First-principles data

## cotunnite-type PbBr2
DFT-PBEsol results
cell volume V: 356.3 Å³
number of atoms in the cell: 12

## BiSb3Te6 (space group No. 166)
PET-OMat-S+D3(BJ) (machine-learned potential) results
cell volume V (hexagonal axes, Z = 6): 1952 Å³

## CaMg2La (space group Fm-3m)
DFT (LDA) results
cell volume V (Z = 4): 460.3 Å³
volume per atom: 28.77 Å³

## MnMoZr (space group No. 38)
DFT-PBE results
cell volume V: 395.0 Å³
number of formula units Z: 8